Task: estimate the r2SCAN+rVV10 result for BaIr(PO4)2 in C2/m.
Answer: conventional cell volume (Z = 2) 320.6 Å³ and volume per atom 13.36 Å³

Task: estimate the r2SCAN+D4 result for PN2Cl5 in P1.
Answer: unit cell volume (8 atoms) 210.6 Å³ and volume per atom 26.33 Å³